DFT results

r2SCAN predicts that Tb4Ir7Ge6 in Im-3m has a bulk modulus B0 of 172 GPa. r²SCAN+rVV10 predicts that KYPdCl6 in P312, No. 149 has a ΔEf of -1.9 eV/atom.